Computed values

When Ba2Mg12Al7 in P-3, No. 147 is calculated with r2SCAN meta-GGA, the energy above hull is 99 meV/atom, the cohesive energy is 2.39 eV/atom, the states at Fermi level is 0.46 per eV per atom, the unenhanced Sommerfeld coefficient is 22.9 mJ/(mol K²) and the density is 2.41 g/cm³.
We ran r2SCAN meta-GGA on AgAuP4 in Cmmm, No. 65 and found that its energy above hull is 64 meV/atom, its cohesive energy is 3.35 eV/atom, its states at Fermi level is 0.24 per eV per atom, its unenhanced Sommerfeld coefficient is 3.42 mJ/(mol K²), its density is 6.04 g/cm³ and its formation energy with spin-orbit coupling is -0.047 eV/atom.
We ran r2SCAN meta-GGA on Hf4AuGeN2 in P-6m2, No. 187 and found that its energy above hull is 116 meV/atom, its cohesive energy is 6.48 eV/atom, its states at Fermi level is 0.33 per eV per atom, its unenhanced Sommerfeld coefficient is 6.24 mJ/(mol K²), its density is 13.55 g/cm³ and its formation energy with spin-orbit coupling is -1.199 eV/atom.
We ran r2SCAN meta-GGA on Ca2CuAu3Al4 in P-4m2 and found that its energy above hull is 33 meV/atom, its cohesive energy is 3.87 eV/atom, its states at Fermi level is 0.40 per eV per atom, its unenhanced Sommerfeld coefficient is 9.5 mJ/(mol K²), its density is 7.16 g/cm³ and its formation energy with spin-orbit coupling is -0.627 eV/atom.
When VWO4 in Pbcn, No. 60 is calculated with r2SCAN+U, the energy above hull is 51 meV/atom, the states at Fermi level is 0.06 per eV per atom, the unenhanced Sommerfeld coefficient is 0.78 mJ/(mol K²), the density is 7.79 g/cm³ and the states at Fermi level with spin-orbit coupling is 0.05 per eV per atom.
We ran r2SCAN meta-GGA on Sr2ScAg3Sn4 in P-4m2 and found that its energy above hull is 36 meV/atom, its cohesive energy is 3.40 eV/atom, its states at Fermi level is 0.34 per eV per atom, its unenhanced Sommerfeld coefficient is 8.1 mJ/(mol K²), its density is 6.46 g/cm³ and its formation energy with spin-orbit coupling is -0.474 eV/atom.
When Sc2MgRh4In in R-3m, No. 166 is calculated with r2SCAN meta-GGA, the energy above hull is 0.0 meV/atom, the cohesive energy is 5.13 eV/atom, the states at Fermi level is 0.33 per eV per atom, the unenhanced Sommerfeld coefficient is 6.24 mJ/(mol K²) and the density is 8.31 g/cm³.
When TiTaCo2Ir2Zn2 in P-4m2, No. 115 is calculated with r2SCAN meta-GGA, the energy above hull is 2 meV/atom, the cohesive energy is 5.42 eV/atom, the states at Fermi level is 0.28 per eV per atom, the unenhanced Sommerfeld coefficient is 5.28 mJ/(mol K²), the density is 13.05 g/cm³ and the formation energy with spin-orbit coupling is -0.503 eV/atom.
We ran r2SCAN meta-GGA on Mg14CoBi in P-6m2, No. 187 and found that its energy above hull is 102 meV/atom, its cohesive energy is 1.88 eV/atom, its states at Fermi level is 0.39 per eV per atom, its unenhanced Sommerfeld coefficient is 14.7 mJ/(mol K²), its density is 2.88 g/cm³ and its formation energy with spin-orbit coupling is 0.056 eV/atom.
We ran r2SCAN meta-GGA on La2CuZn4Si3 in P-4m2, No. 115 and found that its energy above hull is 57 meV/atom, its cohesive energy is 3.64 eV/atom, its states at Fermi level is 0.20 per eV per atom, its unenhanced Sommerfeld coefficient is 4.6 mJ/(mol K²) and its density is 6.23 g/cm³.
When YMgCo in P-62m, No. 189 is calculated with r2SCAN meta-GGA, the energy above hull is 129 meV/atom, the cohesive energy is 3.51 eV/atom, the states at Fermi level is 0.66 per eV per atom, the unenhanced Sommerfeld coefficient is 4.65 mJ/(mol K²) and the density is 4.63 g/cm³.
When CuNiZrTe3 in C2/m, No. 12 is calculated with r2SCAN meta-GGA, the energy above hull is 40 meV/atom, the cohesive energy is 4.08 eV/atom, the states at Fermi level is 0.41 per eV per atom, the unenhanced Sommerfeld coefficient is 5.82 mJ/(mol K²), the density is 6.65 g/cm³ and the formation energy with spin-orbit coupling is -0.562 eV/atom.
We ran r2SCAN+rVV10 on Ca4YSe5 in I4/m, No. 87 and found that its energy above hull is 16 meV/atom, its cohesive energy is 4.93 eV/atom, its states at Fermi level is 0.25 per eV per atom, its unenhanced Sommerfeld coefficient is 5.8 mJ/(mol K²) and its density is 4.26 g/cm³.
When Ca3PdPt in P21/c is calculated with r2SCAN meta-GGA, the energy above hull is 35 meV/atom, the cohesive energy is 3.94 eV/atom, the states at Fermi level is 0.37 per eV per atom, the unenhanced Sommerfeld coefficient is 4.30 mJ/(mol K²), the density is 5.33 g/cm³ and the formation energy with spin-orbit coupling is -0.704 eV/atom.
When NaGaGeTe3 in Cmcm, No. 63 is calculated with r2SCAN+rVV10, the energy above hull is 60 meV/atom, the cohesive energy is 3.07 eV/atom, the states at Fermi level is 0.03 per eV per atom, the unenhanced Sommerfeld coefficient is 0.42 mJ/(mol K²), the density is 5.27 g/cm³ and the formation energy with spin-orbit coupling is -0.439 eV/atom.
We ran r2SCAN meta-GGA on diiron arsenide (Fe2As) in F-43m, No. 216 and found that its energy above hull is 125 meV/atom, its cohesive energy is 4.02 eV/atom, its states at Fermi level is 0.46 per eV per atom, its unenhanced Sommerfeld coefficient is 3.24 mJ/(mol K²) and its density is 7.23 g/cm³.
We ran r2SCAN meta-GGA on SrNiAs in I41md, No. 109 and found that its energy above hull is 42 meV/atom, its cohesive energy is 3.95 eV/atom, its states at Fermi level is 0.59 per eV per atom, its unenhanced Sommerfeld coefficient is 4.14 mJ/(mol K²) and its density is 5.80 g/cm³.
We ran r2SCAN meta-GGA on ZrRuZn2 in Pmmn, No. 59 and found that its energy above hull is 121 meV/atom, its cohesive energy is 4.09 eV/atom, its states at Fermi level is 0.54 per eV per atom, its unenhanced Sommerfeld coefficient is 5.08 mJ/(mol K²) and its density is 8.62 g/cm³.
We ran r2SCAN meta-GGA on Yb3AuIn3Ge2 in P-62m, No. 189 and found that its energy above hull is 0.0 meV/atom, its cohesive energy is 3.43 eV/atom, its states at Fermi level is 0.39 per eV per atom, its unenhanced Sommerfeld coefficient is 8.19 mJ/(mol K²), its density is 9.75 g/cm³ and its formation energy with spin-orbit coupling is -0.721 eV/atom.
We ran r2SCAN meta-GGA on Pt2Sb in Aea2 and found that its energy above hull is 5 meV/atom, its cohesive energy is 4.97 eV/atom, its states at Fermi level is 0.47 per eV per atom, its unenhanced Sommerfeld coefficient is 3.36 mJ/(mol K²), its density is 15.02 g/cm³ and its formation energy with spin-orbit coupling is -0.291 eV/atom.
We ran r2SCAN meta-GGA on Zr3ZnC in Cmcm and found that its energy above hull is 0.0 meV/atom, its cohesive energy is 5.83 eV/atom, its states at Fermi level is 0.62 per eV per atom, its unenhanced Sommerfeld coefficient is 7.35 mJ/(mol K²) and its density is 6.57 g/cm³.
When La2EuH8 in Immm, No. 71 is calculated with r2SCAN meta-GGA, the energy above hull is 0.0 meV/atom, the cohesive energy is 3.30 eV/atom, the states at Fermi level is 0.17 per eV per atom, the unenhanced Sommerfeld coefficient is 4.4 mJ/(mol K²) and the density is 5.54 g/cm³.
We ran r2SCAN meta-GGA on Y2CuGe6 in Amm2, No. 38 and found that its energy above hull is 67 meV/atom, its cohesive energy is 4.37 eV/atom, its states at Fermi level is 0.22 per eV per atom, its unenhanced Sommerfeld coefficient is 4.59 mJ/(mol K²) and its density is 6.42 g/cm³.
When Sr2Ca6Mn8O23 in Pmm2 is calculated with r2SCAN+U, the energy above hull is 56 meV/atom, the states at Fermi level is 0.07 per eV per atom, the unenhanced Sommerfeld coefficient is 6.2 mJ/(mol K²) and the density is 4.75 g/cm³.
When La2ZnP in Cmcm, No. 63 is calculated with r2SCAN+rVV10, the energy above hull is 47 meV/atom, the cohesive energy is 4.44 eV/atom, the states at Fermi level is 0.77 per eV per atom, the unenhanced Sommerfeld coefficient is 7.24 mJ/(mol K²) and the density is 5.54 g/cm³.
When HfTi3In3 in P63/m, No. 176 is calculated with r2SCAN meta-GGA, the energy above hull is 90 meV/atom, the cohesive energy is 4.10 eV/atom, the states at Fermi level is 0.40 per eV per atom, the unenhanced Sommerfeld coefficient is 6.58 mJ/(mol K²), the density is 7.98 g/cm³ and the formation energy with spin-orbit coupling is -0.162 eV/atom.
We ran r2SCAN meta-GGA on ScNi4Ga8 in I4/mmm, No. 139 and found that its energy above hull is 61 meV/atom, its cohesive energy is 3.90 eV/atom, its states at Fermi level is 0.33 per eV per atom, its unenhanced Sommerfeld coefficient is 10.1 mJ/(mol K²) and its density is 7.75 g/cm³.
When silver tin diselenide (AgSnSe2) in P4/mmm, No. 123 is calculated with r2SCAN meta-GGA, the energy above hull is 68 meV/atom, the cohesive energy is 3.07 eV/atom, the states at Fermi level is 0.49 per eV per atom, the unenhanced Sommerfeld coefficient is 4.64 mJ/(mol K²), the density is 6.84 g/cm³ and the formation energy with spin-orbit coupling is -0.263 eV/atom. In the lab, AgSnSe2 (Fm-3m) shows a formation enthalpy of -124.9 kJ/mol (298 K). In the lab, AgSnSe2 (cubic, Fm-3m) shows a density of 6.97 g/cm³.
When Sr5P9 in Fdd2, No. 43 is calculated with r2SCAN meta-GGA, the energy above hull is 29 meV/atom, the cohesive energy is 3.79 eV/atom, the states at Fermi level is 0.24 per eV per atom, the unenhanced Sommerfeld coefficient is 8.0 mJ/(mol K²) and the density is 3.46 g/cm³.
When Nd4MgIr in F-43m, No. 216 is calculated with r2SCAN meta-GGA (remark: 4f levels left out), the energy above hull is 0.0 meV/atom, the states at Fermi level is 0.73 per eV per atom, the unenhanced Sommerfeld coefficient is 10.32 mJ/(mol K²), the density is 7.42 g/cm³ and the formation energy with spin-orbit coupling is -0.411 eV/atom.
We ran r2SCAN meta-GGA on Zn3Ga3Sn in P63/mmc, No. 194 and found that its energy above hull is 129 meV/atom, its cohesive energy is 2.18 eV/atom, its states at Fermi level is 0.33 per eV per atom, its unenhanced Sommerfeld coefficient is 5.46 mJ/(mol K²), its density is 6.74 g/cm³ and its formation energy with spin-orbit coupling is 0.130 eV/atom.
We ran r2SCAN+rVV10 on Ag2AuBr6 in P21/c and found that its energy above hull is 24 meV/atom, its cohesive energy is 2.39 eV/atom, its states at Fermi level is 0.31 per eV per atom, its unenhanced Sommerfeld coefficient is 6.66 mJ/(mol K²), its density is 5.89 g/cm³ and its formation energy with spin-orbit coupling is -0.274 eV/atom.